Simulation summary

Ca2Pt4GaSn3 (#115)
functional: r2SCAN
n(Sn 5s) per atom summed over filled states: 1.5
mean energy of the filled tin 5s states measured from the Fermi level: -8.00 eV
n(Sn 5p) per atom summed over filled states: 2.9
mean energy of the filled tin 5p states measured from the Fermi level: -3.54 eV

La2SeF2Cl2 (#166), under uniaxial strain of +2.4% in the [1-100] direction
functional: rVV10
lowest q = 0 optical phonon frequency ν_opt (minus sign if imaginary): 53.69 cm-1

Fe3Ga2Al6 (#2)
functional: r2SCAN
net spin moment: 0.0 μB/atom

CuInTe2 (#122), at 300 kelvin
functional: r²SCAN+rVV10
percentage ratio of third-order to harmonic forces under classical thermal sampling: 22
percentage contribution of four-phonon processes to the scattering of heat-carrying phonons: 18
percentage of lattice thermal conductivity from wave-like tunnelling: 2